Calculated properties

Formula	Space group	Case	Functional	Remark	Electron effective mass [m_0]
Cd2Mg2STe3	Amm2, #38	-	MGGAC	-	0.24
BaCu3InS4	Ama2, #40	-	AM05	-	0.21
MgY2O4	Cmce, #64	-	HSE	-	0.66
BaFe2(PO4)2	P1	-	r2SCAN+U	-	15.00
Tl2CeCu2S4	C2/m	-	r²SCAN	-	23.00
ZnSbO2Cl	P2_1/m, #11	-	r2SCAN+rVV10	-	0.67
MgHgZn2S4	P3m1, #156	-	DFT-LDA	-	0.13
CdCl2-type nickel chloride	-	-	r2SCAN+U+rVV10	-	4.20
C4H6CuO6	P21/c	-	r2SCAN+rVV10	-	18.00
K2YPuO6	Fm-3m, #225	-	r²SCAN	-	13.00
K3Ce2NpN6	C2/m, #12	-	r²SCAN	-	32.00
LuAgOSe	P4/nmm, #129	-	rMS-RPBEl	-	0.18
ilmenite-type magnesium metagermanate	R-3, #148	+0.5% uniaxial deformation along [0001]	r²SCAN	-	0.36
NaPb2LaBr8	P2/m, #10	-	r2SCAN+rVV10	-	2.40
Li2ZrGeN2O2	Pmm2, #25	-	r²SCAN	-	0.33
ZrGeC2	P3m1, #156	-	SCAN+rVV10	doubtful	0.35
CoGa(BO3)2	R-3	-	r2SCAN+U	-	6.50
cesium tellurate (Cs2TeO4)	I4/mmm, #139	-	HSE	doubtful	0.70
C14H18Ag2Cl4N2	C2/m, #12	-	HISS	doubtful	1.59
SrCaTc2O8	I-4	-	r²SCAN	-	3.20
Ca3SbP	C2/m, #12	-	r2SCAN+rVV10	-	1.00
LaGeN2	C2/c, #15	-	r²SCAN	-	0.58
AlInWO6	P312, #149	-	GGA-PBEsol	-	0.97
Sb2SeS2	R-3m, #166	-	r2SCAN+rVV10	-	0.24